Simulation summary

NaSb2 in Fd-3m / PET-OMAD-S (machine-learned potential) / unit cell volume (Z = 8) 700.7 Å³ / volume per atom 29.20 Å³
Pb5HgSe6 in C2/m / GFN1-xTB (tight binding) / unit cell volume (Z = 2) 612.0 Å³ / volume per atom 25.50 Å³
Ga3Sn2 in R-3m / r2SCAN / cell volume V (hexagonal axes, Z = 3) 337.8 Å³
B2 TiRu / r2SCAN / unit cell volume 28.93 Å³ / number of atoms in the cell 2
GdIrRh2Ge2 in Imma / PBE+U / volume of the unit cell (24 atoms) 415.7 Å³
mercury(I) sulfate (Hg2SO4) in P2/c / PET-OMat-S+D3(BJ) (machine-learned potential) / cell volume (Z = 2) 243.3 Å³
Ag2GeS2Te in Cmc2_1 / LDA / unit cell volume (Z = 4) 567.9 Å³
Ta2Ru2CN in Pm / PBEsol / unit cell volume 73.39 Å³ / number of atoms in the cell 6
MgHgGeS4 in I-4 / r2SCAN / volume of the unit cell 328.0 Å³ / number of atoms in the cell 14
RbBiSe2 in P6_3/mmc / r2SCAN+rVV10 / unit cell volume (Z = 2) 253.4 Å³ / volume per atom 31.68 Å³
PbTiO2S in P4/mmm / PBE / unit cell volume 78.59 Å³ / number of atoms in the cell 5
(HF)3(NF3) in P1 / r2SCAN+rVV10 / unit cell volume 106.5 Å³ / number of atoms in the cell 10 / volume per atom 10.65 Å³
Sn2Si3 in R-3m / GFN1-xTB (tight binding) / volume of the conventional unit cell (hexagonal axes) 785.4 Å³ / number of formula units Z 6
Sr2IrSn6 in Amm2 / r2SCAN / unit cell volume 519.8 Å³ / number of atoms in the cell 18
Tl2RuBrCl5 in Fmm2 / r2SCAN+rVV10 / unit-cell volume (36 atoms) 929.5 Å³ / volume per atom 25.82 Å³
MgZn2O3 in Cc / r2SCAN / volume of the conventional unit cell (24 atoms) 283.2 Å³
CaNF in C2/m / r2SCAN / unit-cell volume (156 atoms) 2062 Å³
MnAl2O4 spinel in Fd-3m / r2SCAN+U / cell volume V 553.3 Å³ / number of formula units Z 8
MgPtNiAl in F-43m / EAM (force field) / unit cell volume 259.3 Å³ / number of atoms in the cell 16 / volume per atom 16.21 Å³
Be3Mg3S5Te in P3m1 / r2SCAN / unit cell volume (Z = 1) 238.3 Å³
zinc-blende gallium phosphide in F-43m / PBE / unit-cell volume 166.7 Å³ / number of atoms in the cell 8
GeSi5N8 in I-4 / PBEsol / cell volume (28 atoms) 276.6 Å³
FeClF2 in P4_2/mnm / r2SCAN+U / unit cell volume (Z = 4) 242.4 Å³
Sc6Zn5Si in Cmmm / r2SCAN / unit cell volume 438.0 Å³ / number of formula units Z 2
Cd2Hg2SeTe3 in Cm / PET-OMat-S (machine-learned potential) / unit cell volume (32 atoms) 1122 Å³
RuSiAt in P2_1/c / r2SCAN / unit cell volume (Z = 4) 264.4 Å³
Na2MgSiO4 in Pc / r2SCAN / conventional cell volume 200.6 Å³ / number of formula units Z 2 / volume per atom 12.54 Å³
PbCePuO2 in I4mm / r2SCAN / unit-cell volume (Z = 2) 215.2 Å³
Mg2ZnBN3 in P6_3/mmc / r2SCAN / conventional cell volume 168.8 Å³ / number of atoms in the cell 14
SrCaMn2O6 in C222_1 / r2SCAN+U / cell volume V 454.0 Å³ / number of atoms in the cell 40
Ru3Pt2Ni in P3m1 / PBEsol / conventional cell volume (Z = 1) 81.16 Å³ / volume per atom 13.53 Å³
KOsO2F2 in C222_1 / r2SCAN+rVV10 / unit cell volume 308.2 Å³ / number of formula units Z 4 / volume per atom 12.84 Å³